When a pair made of Al substituting for Zr and La substituting for Zr ($\mathrm{Al_{Zr}}$–$\mathrm{La_{Zr}}$) in ordered Hf$_{0.5}$Zr$_{0.5}$O$_{2}$ in Pc (ordered alloy phase) is calculated with hybrid DFT (HSE06) (remark: the host may rearrange around Al_Zr–La_Zr(0); the host may rearrange around Al_Zr(+1); the host may rearrange around La_Zr(+2)), the pairing energy for Fermi level at the host's own trapped hole's level (energy released on pairing) is 1.09 eV.